NbNiB2 (Pnma) / r²SCAN / energy above the convex hull 11 meV per atom / cohesive energy (E_coh) 6.53 eV/atom / N(EF) 0.43 per eV per atom / bare linear specific-heat coefficient γb 4.04 mJ/(mol K²) / D_calc 7.48 g/cm^3
Sr3Ce2ThBi6 (C2/m) / r2SCAN+rVV10 / energy above the convex hull 45 meV per atom / cohesive energy (E_coh) 4.03 eV/atom / N(EF) 0.27 per eV per atom / bare linear specific-heat coefficient γb 7.7 mJ/(mol K²) / D_calc 7.73 g/cm^3 / E_form (SOC) -1.032 eV/atom
Ba3Nb2O7 (I4/mmm) / r²SCAN / heat capacity at 50 K and constant volume 52 J/(mol K) / heat capacity at 100 K and constant volume 120 J/(mol K) / heat capacity at 200 K and constant volume 209 J/(mol K) / heat capacity at 298 K and constant volume 250 J/(mol K) / heat capacity at 600 K and constant volume 284 J/(mol K) / heat capacity at 1000 K and constant volume 294 J/(mol K)
YFe2GeP(100) surface (I4mm), 3.9 Å film / PBEsol+DMFT / Sommerfeld constant 49.350 mJ/(mol K²)
YNiB2 (Amm2) / PBEsol+DMFT / Sommerfeld constant 7.236 mJ/(mol K²)
VMoAl (Cmcm) / r²SCAN / cohesive energy (E_coh) 4.88 eV/atom / N(EF) 0.43 per eV per atom / bare linear specific-heat coefficient γb 3.06 mJ/(mol K²) / D_calc 6.64 g/cm^3
η′-Cu6Sn5 / r²SCAN / vibrational entropy at 50 K 58 J/(mol K) / vibrational entropy at 100 K 173 J/(mol K) / vibrational entropy at 200 K 336 J/(mol K) / vibrational entropy at 298 K 439 J/(mol K) / vibrational entropy at 600 K 628 J/(mol K) / vibrational entropy at 1000 K 767 J/(mol K)
Ca2LaPt2PdPb3 (Amm2) / PBEsol+DMFT / Sommerfeld constant 12.096 mJ/(mol K²)
Rb4NaZn3F12 (Im-3m) / r²SCAN / energy above the convex hull 0.0 meV per atom / cohesive energy (E_coh) 3.70 eV/atom / N(EF) 0.32 per eV per atom / bare linear specific-heat coefficient γb 15.2 mJ/(mol K²) / D_calc 4.57 g/cm^3
LaNiIn2Si (Imm2) / PBEsol+DMFT / Sommerfeld constant 3.405 mJ/(mol K²)
La5Y2Sc (Pbam) / r²SCAN / cohesive energy (E_coh) 3.94 eV/atom / N(EF) 1.13 per eV per atom / bare linear specific-heat coefficient γb 21.28 mJ/(mol K²) / D_calc 5.38 g/cm^3
RhIr6Pt (P4/mmm) / r²SCAN / energy above the convex hull 54 meV per atom / cohesive energy (E_coh) 6.69 eV/atom / N(EF) 1.09 per eV per atom / bare linear specific-heat coefficient γb 20.56 mJ/(mol K²) / D_calc 21.11 g/cm^3 / E_form (SOC) 0.036 eV/atom
NiLi6 (R-3m) / PBEsol+DMFT / Sommerfeld constant 7.532 mJ/(mol K²)
AgMgP2O7 (C2) / r²SCAN / heat capacity at 50 K and constant volume 30 J/(mol K) / heat capacity at 100 K and constant volume 75 J/(mol K) / heat capacity at 200 K and constant volume 142 J/(mol K) / heat capacity at 298 K and constant volume 182 J/(mol K) / heat capacity at 600 K and constant volume 238 J/(mol K) / heat capacity at 1000 K and constant volume 260 J/(mol K)
MgNi2 (Fd-3m) / r²SCAN / energy above the convex hull 5 meV per atom / cohesive energy (E_coh) 3.83 eV/atom / N(EF) 0.80 per eV per atom / bare linear specific-heat coefficient γb 5.67 mJ/(mol K²) / D_calc 6.14 g/cm^3
EuPt4Ag (F-43m) / r²SCAN / energy above the convex hull 0.0 meV per atom / cohesive energy (E_coh) 5.27 eV/atom / N(EF) 0.94 per eV per atom / bare linear specific-heat coefficient γb 13.26 mJ/(mol K²) / D_calc 15.83 g/cm^3 / E_form (SOC) -0.626 eV/atom